Computed values

With r2SCAN+rVV10, we obtain for HfS3(001) (P21/m) deposited on MgWO4(110) (P2/c) an ideal work of separation (W_sep) of 0.346 J/m2, a shortest interatomic distance across the interface of 3.06 Å and an interfacial dipole of -0.595 eV. Calculations on Ba4ErRu3O12 in Cm, no. 8 with r²SCAN yield an effective mass of electrons along the crystallographic b axis of 2.9 m_0 and a me* along [101] of 20 m_0. With HSE06, we obtain for SrBiPO6 in P312 (on the lattice of BaBiPO6) a calculated lowest direct band-gap energy E_dir of 2.936 eV. With r2SCAN+U+SOC, we obtain for hole transport in Ca3CoScO6 in R-3c, no. 167 a thermoelectric power at 900 K and a carrier density of 1e+18 cm⁻³ of 823 uV/K, a thermoelectric power at 900 K and a carrier density of 1e+19 cm⁻³ of 625 uV/K, a thermoelectric power at 900 K and a carrier density of 1e+20 cm⁻³ of 428 uV/K and a thermoelectric power at 900 K and a carrier density of 1e+21 cm⁻³ of 238 uV/K. Calculations on Mo vacancy in Sr2MgMoO6 in I4/m with r2SCAN with HSE06 band edges (remark: further charges may be stable) yield a (2−/6−) charge transition level above the VBM of 2.63 eV and a (2−/6−) charge transition level below the CBM of 0.91 eV. Calculations on Al72O71N24Se in Cm, no. 8 with HSE06 yield a calculated bandgap of 4.4 eV. With r2SCAN+SOC, we obtain for arsenopyrite-type FeAsSe (remark: The undoped crystal's own electrons and holes change the coefficient by 10 μV/K or more up to 10¹⁹ per cm³ at 600 K and up to 10²⁰ at 900 K, and the second set's often at heavier doping and lower temperature too. Those values, of which some even have their sign reversed, hang on the gap, and on giving electrons and holes the same relaxation time. r2SCAN usually makes a gap too narrow) a S (undoped, highest-σ direction, 300 K) of 172 uV/K, a S (undoped, highest-σ direction, 600 K) of -52 uV/K, a S (undoped, highest-σ direction, 900 K) of -135 uV/K, an undoped Seebeck coefficient along the second-best conducting direction at room temperature of 174 uV/K, an undoped Seebeck coefficient along the second-best conducting direction at 600 K of 92 uV/K and an undoped Seebeck coefficient along the second-best conducting direction at 900 K of 31 uV/K. With r2SCAN+rVV10, we obtain for Ca4S3Cl2 in C2/m, no. 12 a shortest Ca–S bond length of 2.73 Å and a shortest Ca–Cl bond length of 2.80 Å.